At the r2SCAN+rVV10 level, Fm-3m KBr(100) on F-43m ErAuSn(100) shows a work of separation of 0.641 J/m², a shortest distance across of 3.21 Å and an interface dipole of -2.12 eV.

According to HSE06 + spin-orbit coupling, conduction electrons in Ag3S8SnY3 in R-3m, #166 has a highest power factor over relaxation time (with a coefficient of at least 100 microvolt per K, 300 K) of 4.6 ×10¹⁰ W/(m K² s).

According to BEEF-vdW, As2BaCoRu in I-4m2, #119 has a density of states within about 0.2 eV of the Fermi level of 0.496 states/eV per atom.

According to r2SCAN, Os2Ti3Zn in P4/mmm, #123 has a shear modulus of 116 GPa and a Young's modulus of 292 GPa.